- CsRbAgBiBr6 in P4mm: PET-OMAD-S (machine-learned potential) volume of the conventional unit cell 360.6 Å³, number of formula units Z 1, volume per atom 36.06 Å³
- AlIn₂P₂As in Cm, #8: DFT-PBE volume of the conventional unit cell (24 atoms) 606.2 Å³, volume per atom 25.26 Å³
- HfAu₂ in I4/mmm, #139: MACE-MPA-0 (machine-learned potential) volume of the conventional unit cell 112.1 Å³, number of formula units Z 2
- Hf₂TeOH₂Br₂ in Pm, #6: rev-vdW-DF2 volume of the conventional unit cell 153.8 Å³, number of formula units Z 1
- Cs₄CrSe₃S in Cm, #8: PET-OMat-S (machine-learned potential) volume of the conventional unit cell (18 atoms) 743.6 Å³
- LiTiV₂O₆ in Cm, #8: PET-OMat-S (machine-learned potential) volume of the conventional unit cell 220.8 Å³, number of formula units Z 2, volume per atom 11.04 Å³
- MgZr₂N₃ in P-3m1, #164: r²SCAN+rVV10 volume of the conventional unit cell 69.48 Å³, number of atoms in the cell 6
- cubic Mn₃Ga in Fm-3m, #225: SevenNet-l3i5 (machine-learned potential) (remark: not the ground state) volume of the conventional unit cell 191.9 Å³, number of formula units Z 4